First-principles data

Formula	Space group	Method	Result
Nb1 O8 V3	Cm, monoclinic	DFT-r2SCAN	volume of the conventional unit cell (24 atoms) 288.7 Å³
H4 Mo1 N4 W1	P-6m2, hexagonal	r2SCAN+rVV10	cell volume V 80.00 Å³; number of formula units Z 1; volume per atom 8.000 Å³
ordered SnS$_{1.5}$Se$_{0.5}$	P3m1, trigonal	vdW-DF-C09	unit cell volume (6 atoms) 134.0 Å³; volume per atom 22.33 Å³
Ba2 O6 Sn1 Zr1	P4/mmm, tetragonal	DFT-PBEsol	cell volume (Z = 1) 142.9 Å³
Co2 In3 La3	C2/m, monoclinic	DFT-r2SCAN	unit-cell volume (16 atoms) 389.9 Å³; volume per atom 24.37 Å³
Ge1 Pt1 W1	Pnma, orthorhombic	PET-OMat-S (machine-learned potential)	unit cell volume 187.1 Å³; number of formula units Z 4
Hf1 Pt1 S2 Se2	P-3m1, trigonal	DFT (LDA)	unit cell volume 125.3 Å³; number of formula units Z 1
HoRh	Pm-3m	DFT-r2SCAN	conventional cell volume 38.82 Å³; number of atoms in the cell 2
CaC2N2S2	C2/c	r2SCAN+SOC	unit cell volume 484.9 Å³; number of formula units Z 4; volume per atom 17.32 Å³
Sr6N3H2Cl	P-3m1	DFT-r2SCAN	cell volume 250.4 Å³; number of formula units Z 1
BaBi2O4	C2/m	DFT-r2SCAN	conventional cell volume (Z = 4) 602.8 Å³; volume per atom 21.53 Å³
Au3 Ga5 Sc2	Cmc2$_{1}$, orthorhombic	DFT-r2SCAN	unit cell volume 714.4 Å³; number of formula units Z 4
Au1 Ba1 Pt1 Sn2	P4/nmm, tetragonal	DFT-r2SCAN	cell volume V (Z = 2) 251.4 Å³; volume per atom 25.14 Å³
S1 Te1 Zn2	P3m1, trigonal	Stillinger-Weber (force field)	unit-cell volume 97.11 Å³; number of formula units Z 1
Hg2 Pb3 Se2 Te3	R3m, rhombohedral	DFT-r2SCAN	volume of the conventional unit cell (hexagonal axes) 899.4 Å³; number of formula units Z 3; volume per atom 29.98 Å³
B2 Ca1 Ir2	Fddd, orthorhombic	DFT-r2SCAN	cell volume 586.0 Å³; number of atoms in the cell 40